orthorhombic SrAl2SiO3N2 in P212121, orthorhombic; diffusion Monte Carlo on cohesion (with LDA's fixed nodes); E_coh (DMC): 6.08 eV atom⁻¹
zinc-blende BeTe; diffusion Monte Carlo on cohesion (with LDA's fixed nodes); E_coh (DMC): 3.40 eV atom⁻¹ [lab value: cohesive energy 661 kJ/mol (heats of formation)]